alpha-Bi2SeO5 (Aem2); r²SCAN+rVV10; volume of the conventional unit cell: 1007 Å³; number of formula units Z: 8
KPt2Se3 (R-3m); DFT-PBEsol; volume of the conventional unit cell (hexagonal axes): 910.4 Å³; number of atoms in the cell: 36
rhombohedral intermetallic Fe2CuNi (R-3m); SevenNet-0 (machine-learned potential); volume of the conventional unit cell (hexagonal axes, 12 atoms): 134.8 Å³
rhombohedral intermetallic AgCu2Sn4 (R-3m); PET-OMat-S (machine-learned potential); volume of the conventional unit cell (hexagonal axes, Z = 3): 463.2 Å³
monoclinic potassium uranium zirconium sulfide (K2UZr2S6) (C2/m); r²SCAN+rVV10; volume of the conventional unit cell (22 atoms): 560.1 Å³
rhombohedral B2GaAl2P5 (R3m); PET-MAD-S 1.6 (machine-learned potential); volume of the conventional unit cell (hexagonal axes, Z = 3): 505.0 Å³
monoclinic strontium calcium zinc arsenide (SrCaZn2As3) (C2/m); DFT-r2SCAN; volume of the conventional unit cell: 637.6 Å³; number of atoms in the cell: 28
trigonal Y2OBr2 (P-3m1); r²SCAN+rVV10; volume of the conventional unit cell (Z = 1): 110.1 Å³; volume per atom: 22.02 Å³
CuGaW2O8 (P2); DFT-PBE; volume of the conventional unit cell: 132.7 Å³; number of formula units Z: 1
rhombohedral CaGa2O(BO3)2 (R32); DFT-r2SCAN; volume of the conventional unit cell (hexagonal axes): 494.6 Å³; number of formula units Z: 3
monoclinic calcium iron vanadium oxide (CaFeVO5) (C2/c); r²SCAN+U; volume of the conventional unit cell: 394.6 Å³; number of formula units Z: 4
hexagonal intermetallic Hf6AuSn2 (P-62m); DFT-r2SCAN; volume of the conventional unit cell (9 atoms): 193.9 Å³